Simulation summary

Calculations on ZrCo6Ge6 (space group P6/mmm) with r2SCAN yield an elastic shear modulus of 110 GPa and a modulus of elasticity of 276 GPa. Calculations on SrAu2 (space group Imma) with r2SCAN yield an a-axis resistivity at room temperature of 12 μΩ·cm, a b-axis resistivity at room temperature of 25 μΩ·cm and a resistivity ρ$_c$ at room temperature of 15 μΩ·cm. Calculations on tetragonal Ca$_2$Pd$_3$AlSi$_4$ (space group P$\bar{4}$m2) with r2SCAN yield a resistivity × MFP, worst axis of 22.1 ×10⁻¹⁶ Ω m². With LDA+SOC, we obtain for trigonal Al$_3$P$_2$As (space group P3m1) an electron band mass of 0.32 m₀. With LDA, we obtain for a neutral H interstitial in K2SiAs2 (space group Ibam) (30-atom cell, from the pure elements) (remark: doubtful: it includes the strain energy of another functional's geometry) a formation enthalpy of 0.98 eV. With r2SCAN, we obtain for orthorhombic YFe$_5$Al$_7$ (space group Imm2) a zz component of the Y electric-field-gradient tensor in its principal axis system of 2.87 ×10²¹ V/m² and a quadrupole asymmetry parameter for yttrium of 0.43. Calculations on monoclinic Hf$_4$CO (space group P2$_1$/c) with r2SCAN yield an unscreened Drude plasma energy of 2.93 eV, a minimum unscreened plasma energy over polarizations of 2.38 eV, an energy of the lowest plasmon mode of 17.08 eV, an absorptance averaged over the solar spectrum in the opaque limit of 49 %, a visible light transmittance of a 10 nm film of 35 % and a width of the hyperbolic frequency range of 0.00 eV. With r²SCAN+U, we obtain for trigonal KNaNpCl$_6$ (space group P$\bar{3}$1c) a Np spin moment magnitude (with SOC) of 2.73 μ_B and a net spin magnetisation including spin-orbit coupling of 2.87 μB per formula unit. With r2SCAN, we obtain for tetragonal CaMgB$_{12}$ (space group P4/mmm) an E above hull of 64 meV/atom, an energy of cohesion of 5.83 eV/atom and a crystal density of 2.31 g/cc. Calculations on trigonal NiMn$_2$O$_6$ (space group P$\bar{3}$1m) (temperature: 300 K) with r²SCAN+U yield a frequency ω at which the normalized cumulative κ$_L$ reaches 50% of 107 cm⁻¹ and a frequency ω at which the normalized cumulative κ$_L$ reaches 90% of 237 cm⁻¹. With r²SCAN+rVV10, we obtain for R-3m Bi3Se4(0001) on P63/mmc Ti2GaC(0001) a work of separation of 1.18 J/m², a shortest nearest-neighbour distance across the interface of 2.40 angstrom and a work function difference (Bi$_3$Se$_4$ minus Ti$_2$GaC) of -0.16 eV. Calculations on tetragonal Ru$_8$Ga (space group I4/mmm) with SevenNet-l3i5 (machine-learned potential) yield a volume per atom of 14.1 A^3/atom.